DFT results

When orthorhombic Ca2Zn2Si3 in Cmcm, #63 is calculated with anisotropic Eliashberg theory in r2SCAN, the anisotropic Migdal–Eliashberg critical temperature Tc (r²SCAN, SOC-corrected where applicable) is 0.6 K.
When trigonal Sc3SeS2 in P-3m1, #164 (spin-orbit: if heavy) is calculated with anisotropic Eliashberg theory in r2SCAN, the anisotropic Migdal–Eliashberg critical temperature Tc (r²SCAN, SOC-corrected where applicable) is 7.4 K.